{"compound": "RbCaCuF6", "space_group": "Imma", "method": "r2SCAN meta-GGA", "average volume per atom [Å³/atom]": 15.2}
{"compound": "SnZnCu₂S₄", "space_group": "I4̄", "system": "+2.4% (001) biaxial strain, out-of-plane dimension fixed", "method": "GGA-PBEsol", "E(ε) − E(0) [meV atom⁻¹]": 11.28, "average in-plane stress (σ_xx + σ_yy)/2 (tensile > 0) [GPa]": 3.666}